DFT results

GaIn₃Se₃S (space group P3m1, no. 156) | PBE+D3(BJ) | unit cell volume 217.7 Å³ | number of formula units Z 1
CuNiRuTa (space group P1̄, no. 2) | r2SCAN+rVV10 | volume of the conventional unit cell (Z = 1) 52.21 Å³ | volume per atom 13.05 Å³
GaAlCu₂Se₄ (space group I4̄, no. 82) | r2SCAN | conventional cell volume 347.5 Å³ | number of formula units Z 2
cadmium metatantalate (CdTa₂O₆) (space group P3̄1m, no. 162) | r2SCAN | unit cell volume (9 atoms) 114.8 Å³